First-principles data

Calculations on TlCuO$_{2}$ (thallium copper oxide) (No. 63) with r2SCAN+rVV10 yield a unit cell volume of 258.1 Å³, a number of formula units Z of 4 and a volume per atom of 16.13 Å³.